r2SCAN+rVV10 run on TlNbSe₃ (Cmc2₁, orthorhombic) finished: volume of the conventional unit cell = 510.4 Å³, number of atoms in the cell = 20
r2SCAN run on TiNbSi₂As₂ (P4mm, tetragonal) finished: volume of the conventional unit cell (6 atoms) = 95.58 Å³
r2SCAN+U run on BeGaVO4 (Cmcm) finished: volume of the conventional unit cell (28 atoms) = 264.0 Å³
rev-vdW-DF2 run on HfTe2 (R-3m) finished: volume of the conventional unit cell (hexagonal axes) = 278.6 Å³, number of formula units Z = 3
PET-OMat-S+D3(BJ) (machine-learned potential) run on SbAsTe3 (P1) finished: volume of the conventional unit cell (20 atoms) = 614.6 Å³, volume per atom = 30.73 Å³
PBEsol run on ZrVO₃(PO₄) (P3̄, trigonal) finished: volume of the conventional unit cell = 351.2 Å³, number of atoms in the cell = 20
PBE+U run on KFeBO₃ (P2₁2₁2₁, orthorhombic) finished: volume of the conventional unit cell (24 atoms) = 347.5 Å³
r2SCAN+rVV10 run on Cu₂ZrCl₆ (P3̄, trigonal) finished: volume of the conventional unit cell (9 atoms) = 202.6 Å³
r2SCAN+D4 run on SbAs (R3m, rhombohedral) finished: volume of the conventional unit cell (hexagonal axes) = 155.6 Å³, number of formula units Z = 3
PBE run on CoNi2Al3 (P-3m1) finished: volume of the conventional unit cell = 71.76 Å³, number of formula units Z = 1
PBEsol run on MnFeCo₆Ni₆ (P6̄, hexagonal) finished: volume of the conventional unit cell = 147.6 Å³, number of atoms in the cell = 14
r2SCAN run on Ca₃Zn₂O₅ (Pmn2₁, orthorhombic) finished: volume of the conventional unit cell = 522.0 Å³, number of atoms in the cell = 40